First-principles data

CsBe4(BO3)3 [#62]
functional: r²SCAN
electric field gradient (EFG) Vzz at cesium nuclei: 8.99 ×10²¹ V/m²
η of the EFG at Cs: 0.08
Cs NQCC (absolute value): 0.746 MHz
highest zero-field quadrupole resonance frequency of the Cs nuclei: 0.160 MHz

C26H22Ag2F14O4S2 [#2]
functional: r2SCAN+rVV10
electric field gradient (EFG) Vzz at silver nuclei: 10.3 ×10²¹ V/m²
η of the EFG at Ag: 0.95
electric field gradient (EFG) Vzz at sulfur nuclei: -19.6 ×10²¹ V/m²
η of the EFG at S: 0.73
S NQCC (absolute value): 32.9 MHz
highest zero-field quadrupole resonance frequency of the S nuclei: 17.9 MHz

C15H5BBr6F2N2 [#15]
functional: r2SCAN+rVV10
electric field gradient (EFG) Vzz at boron nuclei: 0.06 ×10²¹ V/m²
η of the EFG at B: 0.84
B NQCC (absolute value): 0.059 MHz
highest zero-field quadrupole resonance frequency of the B nuclei: 0.033 MHz
electric field gradient (EFG) Vzz at nitrogen nuclei: 4.73 ×10²¹ V/m²
η of the EFG at N: 0.60

Sc6MgCu5 [#65]
functional: r²SCAN
electric field gradient (EFG) Vzz at magnesium nuclei: -0.47 ×10²¹ V/m²
η of the EFG at Mg: 0.92
Mg NQCC (absolute value): 2.28 MHz
highest zero-field quadrupole resonance frequency of the Mg nuclei: 0.611 MHz

GeAs4Te7 [#164]
functional: r2SCAN+rVV10
electric field gradient (EFG) Vzz at germanium nuclei: 0.95 ×10²¹ V/m²
η of the EFG at Ge: 0.00
Ge NQCC (absolute value): 4.51 MHz
highest zero-field quadrupole resonance frequency of the Ge nuclei: 0.751 MHz

AsP [#12]
functional: r2SCAN+rVV10
electric field gradient (EFG) Vzz at arsenic nuclei: -14.5 ×10²¹ V/m²
η of the EFG at As: 0.03
As NQCC (absolute value): 109 MHz
highest zero-field quadrupole resonance frequency of the As nuclei: 54.5 MHz
electric field gradient (EFG) Vzz at phosphorus nuclei: -7.23 ×10²¹ V/m²
η of the EFG at P: 0.06

FrAmO2(NO3)3 [#167]
functional: r²SCAN
electric field gradient (EFG) Vzz at francium nuclei: -8.60 ×10²¹ V/m²
η of the EFG at Fr: 0.00
electric field gradient (EFG) Vzz at nitrogen nuclei: 0.63 ×10²¹ V/m²
η of the EFG at N: 0.34
N NQCC (absolute value): 0.311 MHz
highest zero-field quadrupole resonance frequency of the N nuclei: 0.260 MHz

HfNbV4 [#216]
functional: r²SCAN
electric field gradient (EFG) Vzz at hafnium nuclei: 0.00 ×10²¹ V/m²
electric field gradient (EFG) Vzz at niobium nuclei: 0.00 ×10²¹ V/m²
electric field gradient (EFG) Vzz at vanadium nuclei: 1.72 ×10²¹ V/m²
η of the EFG at V: 0.00
V NQCC (absolute value): 2.16 MHz
highest zero-field quadrupole resonance frequency of the V nuclei: 0.463 MHz